Calculated properties

Formula  Symmetry  Case  Functional  Remark  Result
Cu2GaSe3  Cc, #9  -  r2SCAN  -  mean Bader charge (Cu) 0.47 e; mean Bader charge (Ga) 1.04 e; mean Bader charge (Se) -0.66 e
BaVTeO6  P-31c  -  r2SCAN  -  gap slope with pressure 0.0 meV/GPa; calculated gap slope with log volume 0.00 eV; calculated least direct gap slope with log volume -0.14 eV; log moment slope with log volume 0.16; hydrostatic bulk modulus 88.2 GPa
Ta5Mo4Co  P4/mmm, #123  -  r2SCAN  -  field gradient Vzz (Co) -3.51 ×10²¹ V/m²; field gradient's asymmetry (Co) 0.00; quadrupole coupling size (Co) 35.6 MHz; highest NQR line (Co) 7.63 MHz
HfNi2Si2  I4/mmm, #139  -  PBEsol + spin-orbit coupling  -  phonon energy below which half of the resistivity at 77 K lies 15 meV
VCo  Pm-3m, #221  ε_[111] = +1.5%, uniaxial  WC  -  net moment 0.91 μB/atom
CsKNaSb  P-3m1  -4.5% uniaxial strain along [11-20], other dimensions held  DD-r²SCANH  -  calculated band gap 1.43 eV
RbPbCuS2  P2/c, #13  -  r²SCAN+rVV10  -  quadrupole coupling size (S) 6.91 MHz; highest NQR line (S) 3.48 MHz
R-3m Ti5Al2C3(0001)/Fm-3m MgSe(100) junction  -  -  r²SCAN+rVV10  this method failed a lab check: work of separation  work of separation 1.99 J/m²
I-copper(I) tetrathiomolybdate  I-42m, #121  at 300 kelvin  r²SCAN+rVV10  -  frequency below which heat is carried in 100 nm grains (50%) 66 cm-1; frequency below which heat is carried in 100 nm grains (90%) 134 cm-1
MgHgCd2Se4  I-42m, #121  -  r²SCAN + spin-orbit coupling  -  valence split off energy 0.32 eV; valence spin splitting 1 meV; valence spin splitting coefficient α 0.08 eV Å; conduction spin splitting 0.00 meV
Ag2SnCl6  R-3, #148  -  PET-MAD-S 1.6 (machine-learned potential)  -  lowest optical phonon at the zone centre (negative if imaginary) 25.52 cm⁻¹
Hf4AlP  P4/mcc, #124  -  r2SCAN  -  interband ε2 (0.5 eV) 58; interband ε2 (0.75 eV) 36; interband ε2 (1 eV) 32; interband ε2 (1.25 eV) 28; interband ε2 (1.5 eV) 21; interband ε2 (2 eV) 20
HoSeF  Pnma, #62  -  r2SCAN  without LO-TO splitting  top optical phonon 474 cm-1
Fd-3m YPt2(100)/Pa-3 RuS2(100) junction  -  -  r²SCAN+rVV10  this method failed a lab check: work of separation  work of separation 2.48 J/m²
Mg3Ag12Al  P4/mmm, #123  -  r2SCAN  -  interband ε2 (0.5 eV) 52; interband ε2 (0.75 eV) 18; interband ε2 (1 eV) 7.1; interband ε2 (1.25 eV) 3.1; interband ε2 (1.5 eV) 2.0; interband ε2 (2 eV) 1.0
ZrAg5O3  P31m, #157  -  HSE06  -  energy of formation -0.79 eV/atom